## Co8PrP5 (space group Pmmn)
r²SCAN results
Pr 5d orbital occupancy per atom: 2.4
occupied Pr 5d band center relative to the Fermi level: -3.42 eV
Co 3d orbital occupancy per atom: 7.9
occupied Co 3d band center relative to the Fermi level: -2.41 eV
P 3p orbital occupancy per atom: 3.7
occupied P 3p band center relative to the Fermi level: -5.59 eV

## FeCrV6 (space group Cmmm)
r²SCAN results
V 3d orbital occupancy per atom: 4.0
occupied V 3d band center relative to the Fermi level: -1.60 eV
Cr 3d orbital occupancy per atom: 5.2
occupied Cr 3d band center relative to the Fermi level: -1.81 eV
Fe 3d orbital occupancy per atom: 6.8
occupied Fe 3d band center relative to the Fermi level: -2.32 eV

## HgCdTeSe (space group R3m)
r²SCAN+rVV10 results
Te 5p orbital occupancy per atom: 4.9
occupied Te 5p band center relative to the Fermi level: -2.37 eV
Se 4p orbital occupancy per atom: 5.1
occupied Se 4p band center relative to the Fermi level: -2.78 eV

## ZnVP2O7 (space group P-1)
r²SCAN+U results
Zn 3d orbital occupancy per atom: 10
DOS-weighted average of E − E_VBM over occupied Zn 3d states: -6.90 eV
V 3d orbital occupancy per atom: 3.4
DOS-weighted average of E − E_VBM over occupied V 3d states: -0.72 eV
P 3p orbital occupancy per atom: 1.0
DOS-weighted average of E − E_VBM over occupied P 3p states: -8.04 eV

## Ni3Sb(PO4)4 (space group Pm)
r²SCAN+U results
Ni 3d orbital occupancy per atom: 8.1
occupied Ni 3d band center relative to the Fermi level: -3.03 eV
Sb 5s orbital occupancy per atom: 0.7
occupied Sb 5s band center relative to the Fermi level: -11.19 eV
Sb 5p orbital occupancy per atom: 1.1
occupied Sb 5p band center relative to the Fermi level: -7.77 eV

## Ta2ZrB6 (space group P6/mmm)
r²SCAN results
Zr 4d orbital occupancy per atom: 3.1
occupied Zr 4d band center relative to the Fermi level: -4.76 eV
Ta 5d orbital occupancy per atom: 3.9
occupied Ta 5d band center relative to the Fermi level: -4.71 eV
B 2p orbital occupancy per atom: 2.5
occupied B 2p band center relative to the Fermi level: -6.27 eV

## La3CuIn3Ge2 (space group P-62m)
r²SCAN results
La 5d orbital occupancy per atom: 2.2
occupied La 5d band center relative to the Fermi level: -2.19 eV
La 4f orbital occupancy per atom: 0.2
occupied La 4f band center relative to the Fermi level: -1.59 eV
Cu 3d orbital occupancy per atom: 9.7
occupied Cu 3d band center relative to the Fermi level: -3.19 eV

## Cm4NiRh3 (space group Pmm2)
r²SCAN results
Rh 4d orbital occupancy per atom: 8.4
occupied Rh 4d band center relative to the Fermi level: -2.44 eV